Crystal, Symmetry, Functional, Curie temperature [K], T_ord (mean field) [K], TCW [K], Bandwidth of spin-wave excitations [meV], Magnon stiffness constant D [meV Å²], Exchange constant A [pJ/m]
Na3LaMn3O3(AsO4)3, P63/m, r²SCAN+U, 44, 146, 146, 39, 18, 0.26